Calculated properties

At the GGA-PBE level, HfSiC2 (#160) (remark: doubtful: it includes the strain energy of another functional's geometry) shows an energy of formation of -0.02 eV per atom.
At the r²SCAN level, NaRu4O8 (#87) shows an energy of formation of -1.21 eV per atom.
At the r²SCAN+U level, LiMnFe2O4 (#1) shows an energy of formation of -1.81 eV per atom.
According to r²SCAN+rVV10, BaSrP2O7 (#4) has an energy of formation of -3.04 eV per atom.